Simulation summary

Formula & Space group & Case & Functional & Result \\
\hline
rhombohedral In2TeS & No. 160 & sheet, 1 layer & HSE06+BSE & binding energy Eb of the lowest-energy direct exciton 0.483 eV; E_opt (first bright exciton) 1.143 eV \\
orthorhombic BaLaPdS3 & No. 63 & - & r2SCAN+rVV10 & imaginary part of the dielectric constant due to interband transitions at 3 eV 1.6; imaginary part of the dielectric constant due to interband transitions at 5 eV 5.0 \\